DFT results

At the hybrid DFT (HSE06) level, Mg2Hg2Zn3CdS8 in Pm shows a unit cell volume (16 atoms) of 363.9 Å³.
At the PET-OMAD-S (machine-learned potential) level, PtPdSi2 in Pmn21 shows a unit cell volume of 117.6 Å³, a number of formula units Z of 2 and a volume per atom of 14.70 Å³.